DFT results

Task: estimate the r2SCAN+rVV10 result for Sb₃TeSe₆ (space group P2₁/m, monoclinic).
Answer: EFG Vzz (Te) -53.8 ×10²¹ V/m² and Te quadrupolar asymmetry parameter ηQ 0.05

Task: estimate the r2SCAN+U result for PbCu2F6 (space group C2/m).
Answer: mean Bader charge on lead atoms 1.67 e, mean Bader charge on copper atoms 1.43 e and mean Bader charge on fluorine atoms -0.76 e

Task: estimate the r2SCAN+rVV10 result for Ba2CePaS6 (space group P21/c).
Answer: energy above the hull (EAH) 0.0 meV per atom, atomization energy per atom 5.70 eV atom⁻¹, mass per unit volume 4.85 g/cc and ΔEf with SOC -2.292 eV atom⁻¹

Q: What does SOGGA give for BiCdNa (space group F4̄3m, cubic)?
A: The min. optical phonon freq. at Γ (imag. as negative) is 97.31 cm-1.

Task: estimate the r2SCAN+rVV10 result for rhombohedral RbHoO₂(101̄4) deposited on tetragonal CuInS₂(101).
Answer: ideal work of separation (W_sep) 0.572 J/m^2, shortest film–substrate distance 2.03 Å and interfacial dipole shift -1.71 eV

Q: What does r2SCAN shifted to the HSE06 gap give for Lu₄Sr₃O₉ (space group R3, rhombohedral)?
A: The lowest photon energy with direct absorption coefficient α_dir ≥ 1 μm⁻¹ is 5.06 eV, the calculated E_onset − Eg is 0.10 eV, the lowest photon energy with direct absorption coefficient α_dir ≥ 10 μm⁻¹ is 6.02 eV, the coefficient of direct absorption for 589 nm light is 0.00 per μm and the η_max of an ideal 0.5 μm thick solar cell (direct transitions only) is 0.0 %.

Task: estimate the r2SCAN+rVV10 result for SnK₂Te₂S (space group C2/m, monoclinic).
Answer: energy above the hull (EAH) 69 meV per atom, atomization energy per atom 3.09 eV atom⁻¹, mass per unit volume 3.57 g/cc and ΔEf with SOC -0.854 eV atom⁻¹

Q: What does DFT-r2SCAN give for Ga as a dilute alloying solute in MoTiN₂ (space group Pmmn, orthorhombic)?
A: The solution energy of Ga on the N site is 6.23 eV, the ΔH_sol(Ga on N site) at saturation is 6.98 eV and the Ga_N defect relaxation volume ΔV_rel is 12.6 Å3.

Task: estimate the r2SCAN+rVV10 result for SrMnCl4 (space group P2/m) (spins parallel).
Answer: maximum local spin moment 4.545 Bohr magnetons

Q: What does r2SCAN+U give for Na2CaVO(PO4)2 (space group Pnma) (at 300 K)?
A: The frequency ω at which the normalized cumulative κL of 100 nm grains reaches 50% is 74 cm-1 and the frequency ω at which the normalized cumulative κL of 100 nm grains reaches 90% is 224 cm-1.

Q: What does DFT-r2SCAN give for AuCd-type IrMo (at 600 K)?
A: The median mean free path of heat-carrying phonons is 16 nm, the v_median of heat-carrying phonons is 1.9 km/s and the median τph (heat carriers) is 8.7 ps.

Q: What does r2SCAN+DMFT at 600 K with a fixed double counting give for CrHf₄C₅ (space group I4/m, tetragonal) (double counting: fixed, bands: r2scan, kelvin: 600)?
A: The magnetic-ion share of the DMFT DOS at the gap edge where that share is smaller (0 if gapless or if a wide band sets the gap) is 0.00 %.

Q: What does DFT-r2SCAN give for TaBiO₄ (space group Cm, monoclinic)?
A: The effective hole mass along the crystallographic c axis is 0.94 m_0, the hole effective mass perpendicular to the bc plane is 3.3 m_0 and the mh* (∥ b) is 5.9 m_0.

Q: What does r2SCAN+rVV10 give for C₈H₂N₁₀O₉ (space group Fdd2, orthorhombic)?
A: The electron DOS mass mde is 7.0 m_0, the effective DOS Nc (T = 300 K) is 4.6e+20 cm^-3, the energy of the next conduction band above the lowest one is 0.00 eV, the mh is 11 m_0, the density-of-states mass md* for holes is 15 m_0 and the NV (300 K) is 1.5e+21 cm^-3.

Q: What does HSE06 + SOC give for ThAs₂ (space group Pnma, orthorhombic)?
A: The undoped Seebeck coefficient α at 300 K (scattering rate ∝ DOS) is 8 μV/K, the undoped Seebeck coefficient α at 600 K (scattering rate ∝ DOS) is 4 μV/K and the undoped Seebeck coefficient α at 900 K (scattering rate ∝ DOS) is 2 μV/K.

Q: What does DFT-r2SCAN give for Ta₂Sn₂O₇ (space group C2/m, monoclinic)?
A: The conduction-band effective mass is 1.11 m_0.

Task: estimate the DFT-r2SCAN result for Pt₅Pd₂B₂ (space group P1̄, triclinic).
Answer: Pd 4d orbital occupancy per atom 9.2, band center ε_4d − EF of occupied Pd states -2.89 eV, Pt 5d orbital occupancy per atom 8.9, band center ε_5d − EF of occupied Pt states -3.52 eV, B 2p orbital occupancy per atom 2.4 and band center ε_2p − EF of occupied B states -5.35 eV

Task: estimate the DFT (LDA) result for Sn₄CuAuPd₂ (space group P312, trigonal) (remark: doubtful: it includes the strain energy of another functional's geometry).
Answer: energy relative to the P3̄m1 ordering 13.31 meV per atom

Q: What does DFT (LDA) give for GaBr₂I (space group P1̄, triclinic) (at 2 GPa)?
A: The min. optical phonon freq. at Γ (imag. as negative) is 36.84 cm-1.

Q: What does DFT-r2SCAN give for Bi₂O₃ (space group R3̄c, rhombohedral)?
A: The electron effective mass in the ab plane is 0.86 m_0 and the electron effective mass along [001] is 1.0 m_0.

Task: estimate the DFT-r2SCAN result for SrAu2Zn5 (space group Immm).
Answer: density of states at the Fermi level with spin-orbit coupling 0.37 per eV per atom

Task: estimate the DFT-HSE06 result for the Agᵢ defect in chalcopyrite InAgS₂.
Answer: (0/+1) thermodynamic transition level above the valence band edge 1.51 eV and (0/+1) thermodynamic transition level below the conduction band edge 0.02 eV

Task: estimate the r2SCAN+rVV10 result for Au₃Rb₈OBr₃ (space group R3̄m, rhombohedral).
Answer: EFG Vzz (O) 0.61 ×10²¹ V/m², O quadrupolar asymmetry parameter ηQ 0.00, magnitude of the O quadrupole coupling constant 0.375 MHz, maximum oxygen nuclear quadrupole resonance (NQR) frequency 0.112 MHz, EFG Vzz (Br) 1.30 ×10²¹ V/m² and Br quadrupolar asymmetry parameter ηQ 0.15

Task: estimate the DFT-r2SCAN result for MnCrSi₄ (space group P4/mmm, tetragonal).
Answer: shear modulus G 167 GPa and Young's modulus E 394 GPa

Task: estimate the DFT-r2SCAN result for Al₅Ag₃Ba (space group Cmcm, orthorhombic).
Answer: shear modulus G 34.3 GPa, Young's modulus E 88.8 GPa, Poisson's ratio 0.29, mass per unit volume 5.26 g/cc, bulk modulus 71.0 GPa and A^U 0.22

Task: estimate the PET-OMat-S (machine-learned potential) result for Ga₂Cu₂SeTe₃ (space group C2, monoclinic) (-3.6% biaxial strain in the (001) plane, other dimensions held).
Answer: min. optical phonon freq. at Γ (imag. as negative) 44.36 cm-1

Task: estimate the r2SCAN, for the best-conducting or the mean polarisation result for Ca5PtAu2 (space group Pbam).
Answer: lowest plasmon energy (best-conducting or mean polarization) 3.31 eV

Q: What does DFT-r2SCAN give for BaAu2As2 (space group C2/m)?
A: The ratio of absorption cross-section to particle volume for a small sphere suspended in water at wavelengths of 400 to 700 nm is 14 μm²/μm³ and the ratio of absorption cross-section to particle volume for a small sphere suspended in water at wavelengths of 700 to 1350 nm is 11 μm²/μm³.

Q: What does DFT-r2SCAN give for IrFe₂Cr (space group I4̄m2, tetragonal)?
A: The interband part of Im ε(ω) at a photon energy of 0.5 eV is 48, the interband part of Im ε(ω) at a photon energy of 0.75 eV is 44, the interband part of Im ε(ω) at a photon energy of 1 eV is 35, the interband part of Im ε(ω) at a photon energy of 1.25 eV is 32, the interband part of Im ε(ω) at a photon energy of 1.5 eV is 37 and the interband part of Im ε(ω) at a photon energy of 2 eV is 35.

Task: estimate the TASK result for Mo₂Ta (space group I4/mmm, tetragonal).
Answer: density of electronic states g(E) within roughly 0.4 eV on either side of the Fermi level 0.418 states/eV per atom

Task: estimate the DFT-r2SCAN result for AuCuV₄C₂ (space group P6̄m2, hexagonal).
Answer: spectral extent of optical hyperbolicity 0.00 eV and average interband ε₂ between 800 and 2500 nm 39

Task: estimate the r2SCAN+rVV10 result for B8AsP (space group R3m).
Answer: V/N 9.7 A^3/atom